## AlBSb₂ (space group P-4m2, No. 115)
MACE-MPA-0 (machine-learned potential) results
volume of the unit cell (Z = 1): 95.05 Å³